Simulation summary

compound	symmetry	case	method	average Mössbauer isomer shift with respect to α-iron [mm/s]
C11H8Fe2O7Te2	P-1, #2	57Fe Mössbauer spectrum	r²SCAN+rVV10	-0.18